Compound & Symmetry & System & Method & Remark & Result & lab value \\
\hline
rhombohedral Li2SiTeO6 & R3 & - & r²SCAN+rVV10 & - & mass density 5.06 g/cm³; atomisation energy per atom 4.80 eV atom⁻¹ & - \\
trigonal CsBi(SO4)2 & P-3 & - & the Bethe-Salpeter equation (on r²SCAN's bands) & - & Eb^BSE (lowest singlet exciton) 1.508 eV; energy offset ΔE of the lowest optically bright exciton from the lowest singlet state 0.000 meV; total oscillator strength of the first bright excitonic transition 4.69 per nm³; singlet–triplet exchange splitting of the lowest exciton 580.7 meV & - \\
tetragonal InB3P4 & P-4m2 & - & DFT-PBEsol & - & second-order elastic constant C33 257.0 GPa; second-order elastic constant C44 92.27 GPa; VRH Poisson's ratio 0.239; Vickers hardness HV from an empirical formula 12.42 GPa; polycrystalline longitudinal sound velocity 7.800 km/s; polycrystalline transverse sound velocity 4.569 km/s & - \\
tetragonal Cu3AsS4 & I-42m & in the Cu3SbS4 lattice & DFT-PBEsol & doubtful & electrical resistivity at 300 K 91.6 μΩ cm & - \\
cubic Tl2AgCuF6 & Fm-3m & - & hybrid DFT (HSE06) & - & magnetization 0.00 T & - \\
cubic AlAs & - & -1% strain applied along the [111] axis & GW (G0W0 from PBE) & - & calculated Eg 1.98 eV & unstrained AlAs (zincblende, F-43m): band gap 2.15 eV (300 K, indirect) \\
NaMnF4 & P21/c & double counting: following, kelvin: 600 & PBEsol+DMFT at 600 K & - & percentage of magnetic-ion-derived states at the poorer edge of the DMFT gap Eg, reported as 0 if Eg is zero or set by a wide band 79 % & - \\
ZrSnS2Se2 & Pm & sheet, 1 layer & PBE+D3(BJ) & - & energy of cleavage 0.35 J/m² & - \\
ZrTi3Fe8Si4 & Pm-3m & - & DFT (r2SCAN) & - & E_f -0.45 eV atom⁻¹ & - \\
orthorhombic Ir6GeP2 & Immm & - & r²SCAN, from the optical spectrum & - & ωp,intra 7.25 eV & - \\
orthorhombic Cs2PdAs2 & Cmcm & - & r²SCAN+rVV10 & - & net magnetic moment μ 0.00 μB/atom & - \\
Ba4Ti3SnO12 & R3m & - & r²SCAN+rVV10 & - & net magnetic moment μ 0.00 μB/atom & - \\
zinc-blende BP & F-43m & -1% uniaxial strain along [110] & DFT-PBEsol & - & lowest zone-center optical phonon frequency (negative if imaginary) 810.8 1/cm; mean κ_lat (T = 300 K) 528.9 W/m·K; orientation-averaged phonon thermal conductivity at 300 K for isotopically pure material 594.8 W/m·K & unstrained BP (zincblende, F-43m): thermal conductivity 4.6 W/(cm K) \\
monoclinic SnGeSi6O16 & C2 & biaxially strained by +2% in the (010) plane & PET-OMat-S (machine-learned potential) & - & energy relative to the unstrained structure 1.640 meV atom⁻¹; average in-plane stress (tensile positive) 0.801 GPa & - \\
trigonal NiPtAsI & P3m1 & under 8 GPa pressure & WC & - & DOS within ~0.2 eV of EF 0.467 states/eV per atom; ⟨vF⟩ 4.352 10⁵ m/s & - \\
Heusler LiPd2Ge & Fm-3m & -3% axial strain along [001] at fixed cross-section & PBE+SOC & - & DOS within ~0.2 eV of EF 0.427 states/eV per atom; ⟨vF⟩ 7.294 10⁵ m/s & - \\
L-SbOF & - & - & the Bethe-Salpeter equation (on r²SCAN's bands) & - & Eb^BSE (lowest singlet exciton) 0.505 eV; energy offset ΔE of the lowest optically bright exciton from the lowest singlet state 38 meV; E(first non-dark singlet) − E(S1) 38 meV; singlet–triplet exchange splitting of the lowest exciton 582.5 meV & - \\
rhombohedral La2(N2)(CN2) & R-3m & - & r²SCAN+rVV10 with independent particles and HSE06's gap, at long wavelengths & - & IPA birefringence Δn(0) in the static limit 0.093; n(0) (IPA) 2.39 & - \\
cubic Ti3In & Pm-3n & - & r²SCAN with the coupling to phonons & - & Sommerfeld constant γ from r2SCAN 15.82 mJ/(mol K²) & - \\
trigonal PdGeTeO6 & P312 & - & DFT (r2SCAN) & - & mass density 6.50 g/cm³; formation energy ΔEcp relative to the most competing phases 30 meV atom⁻¹; atomisation energy per atom 4.15 eV atom⁻¹ & - \\
hexagonal HfAuAl & P63mc & nonmagnetic calculation & DFT (r2SCAN) & - & mass density 12.13 g/cm³; atomisation energy per atom 5.08 eV atom⁻¹; DOS(EF) 0.22 per eV per atom & - \\
HfRuPdSi2 & I-4m2 & on the lattice of HfRuNiSi2 & DFT-PBEsol & - & ρ0λ along c 8.017 10⁻¹⁶ Ω m² & - \\
cubic Ge5SiN8 & F-43m & - & HSE06@PBE & - & calculated smallest valence-to-conduction band gap at the same k-point 3.188 eV & - \\
tetragonal YBi3(AsO4)4 & P-4 & - & DFT (r2SCAN) & - & mass density 7.09 g/cm³; formation energy ΔEcp relative to the most competing phases 4 meV atom⁻¹; atomisation energy per atom 4.55 eV atom⁻¹ & - \\
tetragonal BeZnS2 & P-4m2 & - & DFT-PBE & - & lowest zone-center optical phonon frequency (negative if imaginary) 144.0 1/cm & - \\
tavorite LiFe(SO4)F & P-1 & start: r²SCAN & G0W0 from r²SCAN & - & G0W0 quasiparticle band gap (r2SCAN starting point) 4.91 eV; smallest same-spin direct gap from G0W0 on top of r²SCAN 4.92 eV; spin splitting of the conduction band edge (r2SCAN+G0W0) 0.00 eV; valence band edge spin splitting (G0W0 on r2SCAN) 0.00 eV & - \\
Ba2AlMoO6 & Fm-3m & - & DFT (r2SCAN) & - & site magnetic moment (max.) 0.58 μB; magnetization 0.09 T; spin polarization ratio at the Fermi energy (absolute value) 100 %; energy of the lowest non-ferromagnetic order relative to the ferromagnetic state 29 meV per magnetic atom & - \\
Cs4CdAsP & R3m & - & PET-OMat-S+D3(BJ) (machine-learned potential) & - & lowest zone-center optical phonon frequency (negative if imaginary) 35.13 1/cm & - \\
orthorhombic Ra2ZrSe4 & Pnma & - & derived from perturbation theory for the dielectric response (r²SCAN) & - & maximum refractive index n over all polarization directions 2.35; largest principal value of Z*(Zr) 3.00 e & - \\
tetragonal Li2HgSiO4 & I-42m & - & DFT (r2SCAN) & - & net magnetic moment μ 0.00 μB/atom & - \\
tetragonal Ag2InGe & P4/mmm & - & DFT-PBEsol & without LO-TO splitting & highest-frequency Γ mode without LO–TO splitting 149 1/cm & - \\
hexagonal RuNbN2 & P-6m2 & in the TaNbN2 lattice & DFT-PBEsol & - & bulk resistivity × MFP, basal plane 9.610 10⁻¹⁶ Ω m²; ρ0λ along c 7.025 10⁻¹⁶ Ω m² & - \\